DFT results

Q: What does r2SCAN+rVV10 give for Cs₂AgBi in Cmcm, No. 63?
A: The mean Bader effective charge QB of Cs is 0.68 e, the mean Bader effective charge QB of Ag is -0.35 e and the mean Bader effective charge QB of Bi is -1.01 e.